| compound | space group | functional | result |
|---|---|---|---|
| Hg4Zn6Te5SSe4 | Pm | DFT (PBE) | volume of the unit cell 578.5 Å³; number of atoms in the cell 20; volume per atom 28.93 Å³ |
| MnZrO3 | R3c | DFT-LDA | volume of the unit cell (hexagonal axes) 344.5 Å³; number of atoms in the cell 30 |
| Hf4Mo | I4/m | hybrid DFT (HSE06) | unit cell volume 213.0 Å³; number of atoms in the cell 10; volume per atom 21.30 Å³ |
| α-lithium magnesium nitride | F-43m, cubic | DFT (r2SCAN) | unit cell volume 121.9 Å³; number of atoms in the cell 12 |
| MoOsSi | Pnma, orthorhombic | DFT (r2SCAN) | volume of the conventional unit cell 170.9 Å³; number of atoms in the cell 12 |
| LiH3N3C3O3Cl | R3m, rhombohedral | DFT (r2SCAN) | unit-cell volume (hexagonal axes, Z = 3) 489.7 Å³; volume per atom 11.66 Å³ |
| Sr2CrCl6 | P-1, triclinic | r2SCAN+rVV10 | volume of the conventional unit cell 244.1 Å³; number of atoms in the cell 9 |
| Cs2Na2OAt2 | I4/mmm, tetragonal | hybrid DFT (HSE06) | unit cell volume (Z = 2) 528.1 Å³ |
| silicon diselenide | I-43m, cubic | DFT (r2SCAN) | volume of the unit cell 1180 Å³; number of atoms in the cell 36 |
| Cs2Ac(N3)Te2 | P-3m1, trigonal | r2SCAN+rVV10 | unit cell volume (Z = 1) 291.7 Å³ |
| Pr4Mn8GeSi3C4 | P4mm, tetragonal | DFT (r2SCAN) | unit cell volume (20 atoms) 349.6 Å³ |
| GeSi2 | Cm | GFN1-xTB (tight binding) | cell volume 545.8 Å³; number of atoms in the cell 24 |
| NiSnC | F-43m, cubic | BLYP | volume of the conventional unit cell 189.7 Å³; number of formula units Z 4 |
| LiAc2Rh3 | R-3m, rhombohedral | DFT (r2SCAN) | cell volume (hexagonal axes, Z = 3) 359.5 Å³; volume per atom 19.97 Å³ |
| Y2Ag2Te3Se | Cm, monoclinic | DFT (r2SCAN) | cell volume V 456.6 Å³; number of formula units Z 2 |
| VCo2NiSi2 | Pmc21 | SevenNet-0 (machine-learned potential) | volume of the unit cell 139.8 Å³; number of atoms in the cell 12 |
| thallium bismuth sulfide | R-3m, rhombohedral | r2SCAN+rVV10 | unit cell volume (hexagonal axes, 12 atoms) 321.0 Å³; volume per atom 26.75 Å³ |
| mercuric bromide | R-3m, rhombohedral | PBE+D3(BJ) | unit cell volume (hexagonal axes) 270.0 Å³; number of atoms in the cell 9 |
| wurtzite gallium nitride | P63mc, hexagonal | r2SCAN+D3(BJ) | unit-cell volume (4 atoms) 46.40 Å³; volume per atom 11.60 Å³ |
| Fe2AlB2 MAB phase | - | DFT (PBEsol) | volume of the unit cell 88.97 Å³; number of atoms in the cell 10 |
| CsSnP | R3m, rhombohedral | MACE-MPA-0 (machine-learned potential) | volume of the unit cell (hexagonal axes) 301.6 Å³; number of atoms in the cell 9 |
| NbW4Mo2 | Cm, monoclinic | SevenNet-0 (machine-learned potential) | volume of the unit cell 229.7 Å³; number of atoms in the cell 14 |
| Ni3PtSi4 | Pm, monoclinic | PET-OMAD-S (machine-learned potential) | unit cell volume 101.0 Å³; number of atoms in the cell 8 |
| Ba2Y2Si2O | I4/mmm, tetragonal | MACE-MPA-0+D3(BJ) (machine-learned potential) | unit cell volume (14 atoms) 371.7 Å³; volume per atom 26.55 Å³ |